Computed values

We ran r²SCAN on PaPtSi (P6̄m2) and found that its cell volume V (Z = 1) is 58.44 Å³.

We ran HSE06 on wurtzite MnO and found that its unit cell volume (4 atoms) is 52.76 Å³.